Compound	Space group	Theory	Rigidity modulus [GPa]	Young's modulus (Y) [GPa]
orthorhombic Bi₆Al₂Ca₅	Pbam, #55	r2SCAN+rVV10	23	58